Calculated properties

compound  symmetry  system  method  remark  result
Ca₂Mg₂GeSi  P4mm, tetragonal  -  HSE06 with spin–orbit coupling  -  undoped conductivity over relaxation time (a, 300 K) 0.0011 ×10¹⁸ per Ω m s; undoped conductivity over relaxation time (a, 600 K) 0.24 ×10¹⁸ per Ω m s; undoped conductivity over relaxation time (a, 900 K) 1.8 ×10¹⁸ per Ω m s; undoped conductivity over relaxation time (c, 300 K) 0.00028 ×10¹⁸ per Ω m s; undoped conductivity over relaxation time (c, 600 K) 0.068 ×10¹⁸ per Ω m s; undoped conductivity over relaxation time (c, 900 K) 0.56 ×10¹⁸ per Ω m s
Sn3S2I2  C2/m  -  r2SCAN+rVV10  -  formation energy -0.47 eV/atom
FeTe  Cmme  -  r2SCAN+rVV10  -  hole mass (along b) 0.75 m_e; hole mass (along a) 1.2 m_e; hole mass (along c) 24 m_e
Sr₃Ag₂Mg₂P₄  P3̄m1, trigonal  -  r2SCAN  -  calculated band gap 0.56 eV
MgPtZn  P6̄2m, hexagonal  -  r2SCAN  -  colour CIELAB (L*) 88; colour CIELAB (a*) -1; colour CIELAB (b*) 12; colour CIELAB (C*) 12
La₂MgPt₃Al₄  P4̄m2, tetragonal  -  r2SCAN  -  field gradient Vzz (La) 9.24 ×10²¹ V/m²; field gradient's asymmetry (La) 0.03; quadrupole coupling size (La) 46.0 MHz; highest NQR line (La) 9.86 MHz; field gradient Vzz (Mg) -0.41 ×10²¹ V/m²; field gradient's asymmetry (Mg) 0.00
AlNbO4  F-43m  -  HSE06+BSE  -  binding energy of the lowest direct exciton 2.881 eV; energy of the lowest bright exciton 4.161 eV; refractive index at 589 nm with excitons 1.615
Li₂Cu₂PuS₄  C2/m, monoclinic  -  r2SCAN  -  magnetisation 0.28 T
Pt4Zn5Ga2  P2/m  -  r2SCAN  -  permittivity at 633 nm (ε1) -7.5; permittivity at 633 nm (ε2) 10
Mg₂Cd₂SeTe₃  Pmm2, orthorhombic  neutral vacancy on the Cd sublattice (next to 2 Se and 2 Te), vs. pure elements, 32 atoms/cell  HSE06  -  formation energy 2.94 eV
Rb₄KAg₃F₁₂  I4/mmm, tetragonal  -  HSE06  -  calculated band gap 1.27 eV
Na₄PbO₄  Cmcm, orthorhombic  -  r2SCAN  -  net magnetic moment 0.00 μB/atom
Fe₅Pt₂PdNi₂  P4/mmm, tetragonal  (100) in-plane biaxial strain of +1.2%  r2SCAN  -  density of states within about 0.2 eV of the Fermi level 0.625 states/eV per atom; spin polarisation near the Fermi level -54.84 %; largest spin moment on one atom 3.132 μB
NbAuAl2  P4/mmm  +2% biaxial strain in the (100) plane, other dimensions held  PBEsol  -  lowest optical phonon at the zone centre (negative if imaginary) 69.94 cm⁻¹
MnGaSe₃  C2/m, monoclinic  -  r2SCAN with spin–orbit coupling  -  magnetic anisotropy constant 0.30 MJ/m³; magnetic anisotropy energy 0.23 meV per magnetic atom
V on AlP(110)  -  -  r2SCAN with HSE06 band edges  this method failed a lab check: a barrier's change between two contacts on one III–V crystal; this method failed a lab check: a barrier's change between two nitrides or other such compounds on Si or Ge  electron barrier 0.53 eV; hole barrier 1.73 eV